rhombohedral Al3H6KO14S2 in R-3m / DFT-r2SCAN / nearest neighbours (H–O) 0.97 Å / nearest neighbours (S–O) 1.46 Å / nearest neighbours (Al–O) 1.88 Å / nearest neighbours (K–O) 2.83 Å
A-type Y2O3 in P-3m1, interstitial H, in the growth that favours it most / r2SCAN with HSE06 band edges / formation energy with Fermi level at valence band top (charge +1) -1.34 eV / formation energy with Fermi level at valence band top (charge -1) 5.43 eV
orthorhombic CFNSSn in Pnma / DFT-HSE06 / calculated widest gap near the Fermi level 3.652 eV / calculated gap between filled and empty levels 3.652 eV
BaSeS2 in P-421m / r2SCAN+rVV10 and r2SCAN / strongest infrared line 191 cm-1 / strongest infrared line's intensity 177 km/mol / total infrared intensity 763 km/mol / highest polar longitudinal frequency 377 cm-1
AlN in Fm-3m, N on Al's site, in the growth that favours it most / r2SCAN with HSE06 band edges / formation energy with Fermi level at valence band top (charge -4) 19.95 eV
rock-salt scandium mononitride / DD-RSH-CAM / calculated band gap 0.95 eV [experimental value: band gap 0.9 eV]
V2FePd6 in Fmmm / DFT-r2SCAN / bulk modulus 173 GPa
rhombohedral AsMgNi in R-3m / DFT-r2SCAN / nearest neighbours (Ni–As) 2.41 Å / nearest neighbours (Mg–Ni) 2.63 Å / nearest neighbours (Mg–As) 2.64 Å
tetragonal LuPd2Si2 in I4/mmm / DFT-r2SCAN / width of hyperbolic range 0.00 eV / mean interband ε2 from 800 to 2500 nm 27
VPdIr2Pt2 in Cm, 2 + 2 superlattice / r2SCAN+SOC / density of states within about 0.4 eV of the Fermi level 1.021 states/eV per atom
monoclinic La2N6PuU in P21/c / DFT-r2SCAN / site moments (Pu) 1.93 μB
tetragonal Ag3Ba2Sb4Sn in P-4m2 / r2SCAN+rVV10 / absorption of a small sphere in water (400 to 700 nm) 15 μm²/μm³ / absorption of a small sphere in water (700 to 1350 nm) 7.0 μm²/μm³
HgGeSb2 in I-42d / r2SCAN+rVV10 / nearest neighbours (Ge–Sb) 2.66 Å / nearest neighbours (Hg–Sb) 2.79 Å
Ag(110)/ML SnS2 / r2SCAN+rVV10 with HSE06 band edges (remark: this method failed a lab check: a barrier's change between two contacts, against spectra) / electron barrier 0.131 eV / hole barrier 2.333 eV
hexagonal IrSrZn in P-6m2 / DFT-r2SCAN / resistivity at 300 K 7.6 μΩ cm
tetragonal MgSe2Zn in I-42d, aluminum on the zinc site (Al_Zn), Δμ at the growth limit of lowest defect ΔH_f / r2SCAN+rVV10 with HSE06 band edges / formation energy with Fermi level at valence band top (charge +1) -1.89 eV / formation energy with Fermi level at valence band top (charge 0) 1.13 eV / formation energy with Fermi level at valence band top (charge -1) 4.62 eV